Calculated properties

When Rb2As3 (space group Fmmm) is calculated with r²SCAN+rVV10, the E_hull is 0.0 meV/atom, the crystal binding energy relative to isolated atoms is 2.71 eV per atom and the ρ is 3.81 g/cc.
We ran DFT-r2SCAN on TaPtSi (space group P-62m) and found that its CIE L* is 74, its CIELAB a* is -1, its yellowness (b*) is 1 and its chroma (C*ab) is 2.